Within r²SCAN, Cd2Os(CN)6 [P-31m] is found to have a ΔEf of 0.10 eV/atom.